TaVSi (tantalum vanadium silicide) (Pnma) was studied in r2SCAN meta-GGA, where its distance to the convex hull equals 0.0 meV/atom, its cohesive energy equals 6.45 eV/atom, its DOS at the Fermi level equals 0.36 per eV per atom, its Sommerfeld constant without mass enhancement equals 2.58 mJ/(mol K²), its ρ equals 9.94 g/cc and its spin-orbit-corrected formation energy per atom equals -0.683 eV/atom.

intermetallic Sc2FeGa3 (P-1) was studied in r2SCAN meta-GGA, where its distance to the convex hull equals 38 meV/atom, its cohesive energy equals 4.05 eV/atom, its DOS at the Fermi level equals 0.53 per eV per atom, its Sommerfeld constant without mass enhancement equals 7.50 mJ/(mol K²) and its ρ equals 5.74 g/cc.

Within r2SCAN meta-GGA, NiMo6Se8 (P1) is found to have a distance to the convex hull of 36 meV/atom, a cohesive energy of 4.48 eV/atom, a DOS at the Fermi level of 0.18 per eV per atom, a Sommerfeld constant without mass enhancement of 6.5 mJ/(mol K²) and a ρ of 6.72 g/cc.

Sc8InS4 (scandium indium sulfide) (I4/m) was studied in r2SCAN meta-GGA, where its distance to the convex hull equals 81 meV/atom, its cohesive energy equals 4.92 eV/atom, its DOS at the Fermi level equals 0.38 per eV per atom, its Sommerfeld constant without mass enhancement equals 11.8 mJ/(mol K²) and its ρ equals 3.72 g/cc.

La6NSe3S2 (C2/m) was studied in r²SCAN+rVV10, where its distance to the convex hull equals 24 meV/atom, its cohesive energy equals 5.91 eV/atom, its DOS at the Fermi level equals 0.41 per eV per atom, its Sommerfeld constant without mass enhancement equals 11.6 mJ/(mol K²) and its ρ equals 6.25 g/cc.

intermetallic Zr3Au5 (P4/mmm) was studied in r2SCAN meta-GGA, where its distance to the convex hull equals 37 meV/atom, its cohesive energy equals 4.88 eV/atom, its DOS at the Fermi level equals 0.47 per eV per atom, its Sommerfeld constant without mass enhancement equals 8.88 mJ/(mol K²), its ρ equals 13.68 g/cc and its spin-orbit-corrected formation energy per atom equals -0.640 eV/atom.

LaPd4Ge (lanthanum palladium germanide) (Cmmm) was studied in r2SCAN meta-GGA, where its distance to the convex hull equals 0.0 meV/atom, its cohesive energy equals 4.82 eV/atom, its DOS at the Fermi level equals 0.47 per eV per atom, its Sommerfeld constant without mass enhancement equals 6.60 mJ/(mol K²) and its ρ equals 9.72 g/cc.

intermetallic La4Sn3 (I-43d) was studied in r2SCAN meta-GGA, where its distance to the convex hull equals 0.0 meV/atom, its cohesive energy equals 4.57 eV/atom, its DOS at the Fermi level equals 0.05 per eV per atom, its Sommerfeld constant without mass enhancement equals 0.77 mJ/(mol K²), its ρ equals 6.34 g/cc and its spin-orbit-corrected formation energy per atom equals -0.935 eV/atom.

Within r2SCAN meta-GGA, intermetallic ScHfIrPd (F-43m) is found to have a distance to the convex hull of 29 meV/atom, a cohesive energy of 6.36 eV/atom, a DOS at the Fermi level of 0.56 per eV per atom, a Sommerfeld constant without mass enhancement of 5.32 mJ/(mol K²), a ρ of 12.42 g/cc and a spin-orbit-corrected formation energy per atom of -0.951 eV/atom.

intermetallic SrScZn2 (P4/mmm) was studied in r2SCAN meta-GGA, where its distance to the convex hull equals 75 meV/atom, its cohesive energy equals 2.44 eV/atom, its DOS at the Fermi level equals 0.73 per eV per atom, its Sommerfeld constant without mass enhancement equals 6.84 mJ/(mol K²) and its ρ equals 4.74 g/cc.

Within r2SCAN meta-GGA, intermetallic Mg12AgIn3 (P4/mmm) is found to have a distance to the convex hull of 16 meV/atom, a cohesive energy of 2.01 eV/atom, a DOS at the Fermi level of 0.36 per eV per atom, a Sommerfeld constant without mass enhancement of 13.4 mJ/(mol K²) and a ρ of 3.57 g/cc.

intermetallic Cu3Au2Zn2 (C2/m) was studied in r2SCAN meta-GGA, where its distance to the convex hull equals 75 meV/atom, its cohesive energy equals 3.13 eV/atom, its DOS at the Fermi level equals 0.26 per eV per atom, its Sommerfeld constant without mass enhancement equals 4.34 mJ/(mol K²), its ρ equals 12.15 g/cc and its spin-orbit-corrected formation energy per atom equals -0.073 eV/atom.